First-principles data

Zr2W3Si (P4332) by r2SCAN meta-GGA -> minimum coincidence cell area on a diamond(001) substrate for lattice mismatch up to 2% 57 Å²